DFT results

Task: estimate the r²SCAN result for LaRu<sub>4</sub>P<sub>12</sub> in Im-3.
Answer: elastic constant C<sub>11</sub> 317 GPa, elastic constant C<sub>12</sub> 102 GPa and elastic constant C<sub>44</sub> 113 GPa

Task: estimate the r²SCAN result for ordered Mg<sub>0.5</sub>Zn<sub>0.5</sub>S in Pmn2<sub>1</sub>.
Answer: elastic constant C<sub>44</sub> 23.6 GPa, elastic constant C<sub>55</sub> 24.1 GPa and elastic constant C<sub>66</sub> 24.2 GPa

Q: What does r2SCAN+U give for Ba<sub>3</sub>Mn<sub>2</sub>V<sub>4</sub>O<sub>14</sub>F<sub>2</sub> in C2/m?
A: The elastic constant C<sub>11</sub> is 71.0 GPa, the elastic constant C<sub>12</sub> is 45.0 GPa, the elastic constant C<sub>13</sub> is 37.7 GPa, the elastic constant C<sub>22</sub> is 141 GPa, the elastic constant C<sub>23</sub> is 31.9 GPa and the elastic constant C<sub>33</sub> is 103 GPa.

Q: What does r²SCAN give for Ca2AgO3 in C2/m?
A: The elastic constant C<sub>46</sub> is -11.1 GPa.

Q: What does r2SCAN+rVV10 give for (ClO<sub>2</sub>)SbF<sub>6</sub> in P2/c?
A: The elastic constant C<sub>44</sub> is 10.3 GPa, the elastic constant C<sub>55</sub> is 8.7 GPa, the elastic constant C<sub>66</sub> is 10.6 GPa, the elastic constant C<sub>15</sub> is -3.8 GPa, the elastic constant C<sub>25</sub> is -2.5 GPa and the elastic constant C<sub>35</sub> is 0.3 GPa.

Q: What does r²SCAN give for marcasite-type manganese diantimonide in Pnnm?
A: The elastic constant C<sub>11</sub> is 106 GPa, the elastic constant C<sub>12</sub> is 33.3 GPa, the elastic constant C<sub>13</sub> is 49.7 GPa, the elastic constant C<sub>22</sub> is 122 GPa, the elastic constant C<sub>23</sub> is 33.3 GPa and the elastic constant C<sub>33</sub> is 56.0 GPa.

Q: What does r2SCAN+rVV10 give for C<sub>14</sub>H<sub>10</sub>O<sub>4</sub>N<sub>2</sub> in P-1?
A: The elastic constant C<sub>11</sub> is 20.5 GPa, the elastic constant C<sub>12</sub> is 13.8 GPa, the elastic constant C<sub>13</sub> is 17.8 GPa, the elastic constant C<sub>22</sub> is 38.9 GPa, the elastic constant C<sub>23</sub> is 60.4 GPa and the elastic constant C<sub>33</sub> is 126 GPa.

Q: What does r²SCAN give for Rh<sub>2</sub>PtInB in P4/mmm?
A: The elastic constant C<sub>11</sub> is 353 GPa, the elastic constant C<sub>12</sub> is 141 GPa, the elastic constant C<sub>13</sub> is 130 GPa, the elastic constant C<sub>33</sub> is 398 GPa, the elastic constant C<sub>44</sub> is 47.9 GPa and the elastic constant C<sub>66</sub> is 76.9 GPa.

Task: estimate the r2SCAN+rVV10 result for SrAl<sub>2</sub>Te<sub>4</sub> in Cccm.
Answer: elastic constant C<sub>11</sub> 73.8 GPa, elastic constant C<sub>12</sub> 16.6 GPa, elastic constant C<sub>13</sub> 15.5 GPa, elastic constant C<sub>22</sub> 48.7 GPa, elastic constant C<sub>23</sub> 12.5 GPa and elastic constant C<sub>33</sub> 49.9 GPa

Task: estimate the r²SCAN result for VIrGe in F-43m.
Answer: elastic constant C<sub>11</sub> 277 GPa, elastic constant C<sub>12</sub> 169 GPa and elastic constant C<sub>44</sub> 91.4 GPa

Q: What does r2SCAN+rVV10 give for CuGaP<sub>2</sub>Cl<sub>4</sub> in Ccce?
A: The elastic constant C<sub>44</sub> is 6.8 GPa, the elastic constant C<sub>55</sub> is 11.5 GPa and the elastic constant C<sub>66</sub> is 4.1 GPa.

Q: What does r²SCAN give for SrCa<sub>2</sub>SbN in P4/mmm?
A: The elastic constant C<sub>11</sub> is 123 GPa, the elastic constant C<sub>12</sub> is 34.1 GPa, the elastic constant C<sub>13</sub> is 20.5 GPa, the elastic constant C<sub>33</sub> is 125 GPa, the elastic constant C<sub>44</sub> is 43.5 GPa and the elastic constant C<sub>66</sub> is 59.6 GPa.

Q: What does r2SCAN+rVV10 give for C2H4N2O4 in P-1?
A: The elastic constant C<sub>24</sub> is 1.3 GPa, the elastic constant C<sub>25</sub> is 1.0 GPa, the elastic constant C<sub>26</sub> is -10.6 GPa, the elastic constant C<sub>34</sub> is -5.5 GPa, the elastic constant C<sub>35</sub> is -2.5 GPa and the elastic constant C<sub>36</sub> is 3.0 GPa.

Q: What does r²SCAN give for Zr<sub>4</sub>IrPt in P4/mcc?
A: The elastic constant C<sub>11</sub> is 196 GPa, the elastic constant C<sub>12</sub> is 162 GPa, the elastic constant C<sub>13</sub> is 88.8 GPa, the elastic constant C<sub>33</sub> is 217 GPa, the elastic constant C<sub>44</sub> is 32.4 GPa and the elastic constant C<sub>66</sub> is 22.4 GPa.

Q: What does r2SCAN+rVV10 give for HfP<sub>2</sub>Se<sub>6</sub> in Fdd2?
A: The elastic constant C<sub>44</sub> is 6.7 GPa, the elastic constant C<sub>55</sub> is 0.0 GPa and the elastic constant C<sub>66</sub> is 10.6 GPa.

Task: estimate the r2SCAN+rVV10 result for Zn<sub>2</sub>Sn<sub>2</sub>SbAs<sub>3</sub> in C2.
Answer: elastic constant C<sub>44</sub> 43.7 GPa, elastic constant C<sub>55</sub> 30.1 GPa, elastic constant C<sub>66</sub> 43.0 GPa, elastic constant C<sub>15</sub> -10.2 GPa, elastic constant C<sub>25</sub> -0.1 GPa and elastic constant C<sub>35</sub> 10.3 GPa

Task: estimate the r2SCAN+rVV10 result for Y<sub>3</sub>InTe<sub>6</sub> in Cmc2<sub>1</sub>.
Answer: elastic constant C<sub>11</sub> 92.1 GPa, elastic constant C<sub>12</sub> 25.6 GPa, elastic constant C<sub>13</sub> 27.4 GPa, elastic constant C<sub>22</sub> 75.0 GPa, elastic constant C<sub>23</sub> 20.8 GPa and elastic constant C<sub>33</sub> 89.2 GPa

Q: What does r²SCAN give for Ti<sub>4</sub>AgSi<sub>4</sub> in C2/m?
A: The elastic constant C<sub>44</sub> is 116 GPa, the elastic constant C<sub>55</sub> is 79.3 GPa, the elastic constant C<sub>66</sub> is 90.1 GPa, the elastic constant C<sub>15</sub> is 3.4 GPa, the elastic constant C<sub>25</sub> is -0.4 GPa and the elastic constant C<sub>35</sub> is -0.2 GPa.

Task: estimate the r²SCAN result for Y<sub>5</sub>Sc<sub>4</sub>Al<sub>4</sub> in C2/m.
Answer: elastic constant C<sub>11</sub> 102 GPa, elastic constant C<sub>12</sub> 50.4 GPa, elastic constant C<sub>13</sub> 22.5 GPa, elastic constant C<sub>22</sub> 100 GPa, elastic constant C<sub>23</sub> 41.4 GPa and elastic constant C<sub>33</sub> 110 GPa

Task: estimate the r2SCAN+U result for TiV<sub>2</sub>MoO<sub>6</sub> in R3.
Answer: elastic constant C<sub>11</sub> 302 GPa, elastic constant C<sub>12</sub> 146 GPa, elastic constant C<sub>13</sub> 157 GPa, elastic constant C<sub>33</sub> 305 GPa, elastic constant C<sub>44</sub> 41.4 GPa and elastic constant C<sub>14</sub> -5.5 GPa

Task: estimate the r²SCAN result for Sr<sub>3</sub>Au<sub>3</sub>Al<sub>2</sub> in Cmcm.
Answer: elastic constant C<sub>44</sub> 18.6 GPa, elastic constant C<sub>55</sub> 16.2 GPa and elastic constant C<sub>66</sub> 18.7 GPa

Task: estimate the r²SCAN result for Y<sub>2</sub>FeCuC in P4/mmm.
Answer: elastic constant C<sub>11</sub> 214 GPa, elastic constant C<sub>12</sub> 37.5 GPa, elastic constant C<sub>13</sub> 29.6 GPa, elastic constant C<sub>33</sub> 278 GPa, elastic constant C<sub>44</sub> 37.5 GPa and elastic constant C<sub>66</sub> 40.9 GPa

Q: What does r²SCAN give for Hf3Cu4Si4 in Immm?
A: The elastic constant C<sub>44</sub> is 73.4 GPa, the elastic constant C<sub>55</sub> is 86.9 GPa and the elastic constant C<sub>66</sub> is 131 GPa.

Q: What does r2SCAN+U give for Ti<sub>5</sub>TaO<sub>12</sub> in C2/m?
A: The elastic constant C<sub>44</sub> is 90.2 GPa, the elastic constant C<sub>55</sub> is 164 GPa, the elastic constant C<sub>66</sub> is 83.2 GPa, the elastic constant C<sub>15</sub> is -7.3 GPa, the elastic constant C<sub>25</sub> is 71.7 GPa and the elastic constant C<sub>35</sub> is 1.5 GPa.